Simulation summary

We ran r²SCAN+rVV10 on amorphous Ta$_{2}$O$_{5}$-La$_{2}$O$_{3}$ (27 mol% La$_{2}$O$_{3}$, balance Ta$_{2}$O$_{5}$) (remark: a learned potential made the glass) and found that its S$_{vib}$(300 K) is 2.62 k_B per atom and its zero-point energy per atom is 67.4 meV/atom.
When CoRu5Sn6 in C2/m is calculated with PBEsol+DMFT, the γ is 73.44 mJ/(mol K²).
We ran r2SCAN on Zr$_{5}$TaZn$_{4}$ in P4/mmm and found that its formation energy relative to the convex hull is 40 meV/atom, its cohesive energy (E$_{coh}$) is 4.45 eV per atom, its Fermi-level density of states is 0.57 per eV per atom, its bare linear specific-heat coefficient γ$_{b}$ is 13.4 mJ/(mol K²), its ρ is 7.90 g/cc and its spin-orbit-corrected formation energy per atom is -0.220 eV per atom.
When LuSF in R-3m is calculated with r2SCAN, the phonon contribution to the entropy (T = 50 K) is 9.0 J/(mol K), the phonon contribution to the entropy (T = 100 K) is 27.9 J/(mol K), the phonon contribution to the entropy (T = 200 K) is 62.4 J/(mol K), the phonon contribution to the entropy (T = 298 K) is 87.6 J/(mol K), the phonon contribution to the entropy (T = 600 K) is 136.8 J/(mol K) and the phonon contribution to the entropy (T = 1000 K) is 174.3 J/(mol K).
We ran r2SCAN on Hf$_{3}$TaC$_{4}$ in R-3m and found that its formation energy relative to the convex hull is 10 meV/atom, its cohesive energy (E$_{coh}$) is 8.20 eV per atom, its Fermi-level density of states is 0.20 per eV per atom, its bare linear specific-heat coefficient γ$_{b}$ is 3.84 mJ/(mol K²), its ρ is 13.11 g/cc and its spin-orbit-corrected formation energy per atom is -1.009 eV per atom.
When MgPt$_{7}$Ge$_{2}$ in I4/mmm is calculated with r2SCAN, the formation energy relative to the convex hull is 0.0 meV/atom, the cohesive energy (E$_{coh}$) is 5.44 eV per atom, the Fermi-level density of states is 0.49 per eV per atom, the bare linear specific-heat coefficient γ$_{b}$ is 11.6 mJ/(mol K²), the ρ is 15.9 g/cc and the spin-orbit-corrected formation energy per atom is -0.474 eV per atom.
We ran r²SCAN+rVV10 on amorphous ZnO-SiO$_{2}$-Ga$_{2}$O$_{3}$ (34.1 mol% SiO$_{2}$ and 13.6 mol% Ga$_{2}$O$_{3}$, balance ZnO) (remark: a learned potential made the glass) and found that its S$_{vib}$(300 K) is 2.32 k_B per atom and its zero-point energy per atom is 78.0 meV/atom.
When a CaCo$_{2}$SiP(100) slab in I4mm (5.7 Å slab) is calculated with PBEsol+DMFT, the γ is 13.435 mJ/(mol K²).
When Hf3TiTe8 in R-3m is calculated with r²SCAN+rVV10, the formation energy relative to the convex hull is 21 meV/atom, the cohesive energy (E$_{coh}$) is 4.67 eV per atom, the Fermi-level density of states is 0.24 per eV per atom, the bare linear specific-heat coefficient γ$_{b}$ is 6.8 mJ/(mol K²), the ρ is 7.19 g/cc and the spin-orbit-corrected formation energy per atom is -0.919 eV per atom.
When Zr$_{3}$C$_{2}$S in P6$_{3}$/mmc is calculated with r2SCAN, the formation energy relative to the convex hull is 0.0 meV/atom, the cohesive energy (E$_{coh}$) is 7.25 eV per atom, the Fermi-level density of states is 0.18 per eV per atom, the bare linear specific-heat coefficient γ$_{b}$ is 2.46 mJ/(mol K²) and the ρ is 6.19 g/cc.
We ran r2SCAN on Cu2ZnSi in R-3m and found that its formation energy relative to the convex hull is 124 meV/atom, its cohesive energy (E$_{coh}$) is 3.44 eV per atom, its Fermi-level density of states is 0.24 per eV per atom, its bare linear specific-heat coefficient γ$_{b}$ is 2.32 mJ/(mol K²) and its ρ is 7.38 g/cc.
When ScHf$_{4}$P$_{5}$ in R-3m is calculated with r2SCAN, the formation energy relative to the convex hull is 47 meV/atom, the cohesive energy (E$_{coh}$) is 6.09 eV per atom, the Fermi-level density of states is 0.35 per eV per atom, the bare linear specific-heat coefficient γ$_{b}$ is 8.3 mJ/(mol K²), the ρ is 8.44 g/cc and the spin-orbit-corrected formation energy per atom is -1.445 eV per atom.
When ZrTi$_{3}$Au$_{4}$ in P4mm is calculated with r2SCAN, the formation energy relative to the convex hull is 40 meV/atom, the cohesive energy (E$_{coh}$) is 4.66 eV per atom, the Fermi-level density of states is 0.51 per eV per atom, the bare linear specific-heat coefficient γ$_{b}$ is 9.60 mJ/(mol K²), the ρ is 12.03 g/cc and the spin-orbit-corrected formation energy per atom is -0.507 eV per atom.
We ran PBEsol+DMFT on a VSnS$_{4}$(110) slab in Imma (4.9 Å slab) and found that its γ is 4.674 mJ/(mol K²).
When ScPdAl$_{4}$ in Cmcm is calculated with r2SCAN, the formation energy relative to the convex hull is 80 meV/atom, the cohesive energy (E$_{coh}$) is 4.32 eV per atom, the Fermi-level density of states is 0.28 per eV per atom, the bare linear specific-heat coefficient γ$_{b}$ is 4.02 mJ/(mol K²) and the ρ is 4.17 g/cc.
We ran r2SCAN on Sc$_{11}$Ge$_{10}$ in I4/mmm and found that its C$_{V}$ at 50 K is 128 J/(mol K), its C$_{V}$ at 100 K is 319 J/(mol K), its C$_{V}$ at 200 K is 454 J/(mol K), its C$_{V}$ at 298 K is 491 J/(mol K), its C$_{V}$ at 600 K is 514 J/(mol K) and its C$_{V}$ at 1000 K is 521 J/(mol K).